DFT results

Calculations on Al2BN3 (Pm, No. 6) with r2SCAN yield a cell volume per atom of 10 Å3/atom.
Calculations on marcasite-type RuP2 (T/K = 600) with r2SCAN yield a lattice thermal conductivity κL of 19 W m-1 K-1, a κL (isotopically pure) of 20 W m-1 K-1, a κph with boundary scattering for 100 nm grains of 13 W m-1 K-1, a phonon thermal diffusivity of 7.1 mm²/s, a heat capacity at constant volume (Cv) of 2.70 MJ/(m³ K) and a heat-capacity-weighted relative anharmonic linewidth (% of phonon frequency) of 0.84.